Task: estimate the r2SCAN+rVV10 result for NiAuBi3 [P21/m].
Answer: elastic constant (C11) 111 GPa, elastic constant (C12) 52.7 GPa, elastic constant (C13) 47.5 GPa, elastic constant (C22) 76.3 GPa, elastic constant (C23) 42.9 GPa and elastic constant (C33) 74.6 GPa

Q: What does r2SCAN give for Co5Ir [C2/m]?
A: The elastic constant (C11) is 358 GPa, the elastic constant (C12) is 174 GPa, the elastic constant (C13) is 124 GPa, the elastic constant (C22) is 276 GPa, the elastic constant (C23) is 177 GPa and the elastic constant (C33) is 363 GPa.

Task: estimate the r2SCAN+rVV10 result for ZrTeSeS [No. 11].
Answer: elastic constant (C11) 126 GPa, elastic constant (C12) 26.2 GPa, elastic constant (C13) 13.7 GPa, elastic constant (C22) 116 GPa, elastic constant (C23) 12.9 GPa and elastic constant (C33) 46.2 GPa

Q: What does r2SCAN give for La₃ONS₂ [No. 12]?
A: The elastic constant (C44) is 47.5 GPa, the elastic constant (C55) is 25.2 GPa, the elastic constant (C66) is 41.9 GPa, the elastic constant (C15) is 11.8 GPa, the elastic constant (C25) is 12.3 GPa and the elastic constant (C35) is 23.0 GPa.

Task: estimate the r2SCAN result for TiMoB₂ [No. 38].
Answer: elastic constant (C11) 595 GPa, elastic constant (C12) 158 GPa, elastic constant (C13) 98.5 GPa, elastic constant (C22) 527 GPa, elastic constant (C23) 133 GPa and elastic constant (C33) 582 GPa

Q: What does r2SCAN+rVV10 give for antimony sulfobromide (SbSBr) [No. 62]?
A: The elastic constant (C44) is 17.8 GPa, the elastic constant (C55) is 14.5 GPa and the elastic constant (C66) is 8.8 GPa.

Q: What does r2SCAN+rVV10 give for SnNSe [No. 14]?
A: The elastic constant (C44) is 35.3 GPa, the elastic constant (C55) is 4.7 GPa, the elastic constant (C66) is 1.9 GPa, the elastic constant (C15) is -2.1 GPa, the elastic constant (C25) is 5.2 GPa and the elastic constant (C35) is 8.8 GPa.

Task: estimate the r2SCAN+rVV10 result for AuSbS₂ [No. 15].
Answer: elastic constant (C11) 24.0 GPa, elastic constant (C12) 17.1 GPa, elastic constant (C13) 17.6 GPa, elastic constant (C22) 23.5 GPa, elastic constant (C23) 10.9 GPa and elastic constant (C33) 32.6 GPa

Task: estimate the r2SCAN result for chalcopyrite ZnSnN2 [I-42d].
Answer: elastic constant (C11) 195 GPa, elastic constant (C12) 127 GPa, elastic constant (C13) 128 GPa, elastic constant (C33) 216 GPa, elastic constant (C44) 104 GPa and elastic constant (C66) 101 GPa

Task: estimate the r2SCAN+rVV10 result for CrTa₂Se₆ [No. 12].
Answer: elastic constant (C46) 20.2 GPa

Q: What does r2SCAN give for Ti2AuGa2 [P4/mbm]?
A: The elastic constant (C11) is 259 GPa, the elastic constant (C12) is 92.3 GPa, the elastic constant (C13) is 88.2 GPa, the elastic constant (C33) is 181 GPa, the elastic constant (C44) is 101 GPa and the elastic constant (C66) is 91.8 GPa.

Task: estimate the r2SCAN+U result for Ca2HfVO6 [P21/c].
Answer: elastic constant (C46) 5.8 GPa

Q: What does r2SCAN+rVV10 give for InBi₄ [No. 12]?
A: The elastic constant (C55) is 7.1 GPa, the elastic constant (C66) is 6.0 GPa and the elastic constant (C35) is -2.8 GPa.

Q: What does r2SCAN give for wurtzite-derived Mg₂SbN₃ [No. 36]?
A: The elastic constant (C44) is 68.3 GPa, the elastic constant (C55) is 66.0 GPa and the elastic constant (C66) is 63.2 GPa.

Task: estimate the r2SCAN+U result for Ca2CrTa2O8 [P-1].
Answer: elastic constant (C44) 27.4 GPa, elastic constant (C55) 51.8 GPa, elastic constant (C66) 69.1 GPa, elastic constant (C14) -2.5 GPa, elastic constant (C15) 37.4 GPa and elastic constant (C16) 17.8 GPa

Q: What does r2SCAN give for CoNi₂Cu [No. 160]?
A: The elastic constant (C11) is 358 GPa, the elastic constant (C12) is 163 GPa, the elastic constant (C13) is 108 GPa, the elastic constant (C33) is 363 GPa, the elastic constant (C44) is 60.7 GPa and the elastic constant (C14) is -16.0 GPa.

Q: What does r2SCAN+rVV10 give for C₁₂H₈Cl₂FeO₄S₈ [No. 2]?
A: The elastic constant (C45) is -3.1 GPa, the elastic constant (C46) is 7.4 GPa and the elastic constant (C56) is -0.6 GPa.

Task: estimate the r2SCAN result for Ca₃Pt₂As₄ [No. 12].
Answer: elastic constant (C44) 32.5 GPa, elastic constant (C55) 57.0 GPa, elastic constant (C66) 26.2 GPa, elastic constant (C15) -20.2 GPa, elastic constant (C25) -29.7 GPa and elastic constant (C35) -26.5 GPa

Q: What does r2SCAN give for La₃Rh₄Al₂ [No. 12]?
A: The elastic constant (C46) is 2.5 GPa.

Task: estimate the r2SCAN+rVV10 result for C₂₀H₃₁N₈O₁₁V₃Zn₂ [No. 1].
Answer: elastic constant (C11) 51.1 GPa, elastic constant (C12) 13.6 GPa, elastic constant (C13) 15.2 GPa, elastic constant (C22) 36.1 GPa, elastic constant (C23) 13.0 GPa and elastic constant (C33) 22.9 GPa

Task: estimate the r2SCAN+rVV10 result for La₄IrSe₂S [No. 10].
Answer: elastic constant (C44) 52.2 GPa, elastic constant (C55) 29.9 GPa, elastic constant (C66) 37.2 GPa, elastic constant (C15) 1.0 GPa, elastic constant (C25) 14.0 GPa and elastic constant (C35) 4.6 GPa

Q: What does r2SCAN give for Y8RuZn2 [C2/m]?
A: The elastic constant (C46) is 4.7 GPa.

Task: estimate the r2SCAN result for TaNbCo [No. 69].
Answer: elastic constant (C44) 78.6 GPa, elastic constant (C55) 79.8 GPa and elastic constant (C66) 74.1 GPa

Q: What does r2SCAN+rVV10 give for Ti2IrS6 [C2/m]?
A: The elastic constant (C11) is 50.9 GPa, the elastic constant (C12) is 20.4 GPa, the elastic constant (C13) is 42.9 GPa, the elastic constant (C22) is 157 GPa, the elastic constant (C23) is 23.5 GPa and the elastic constant (C33) is 74.2 GPa.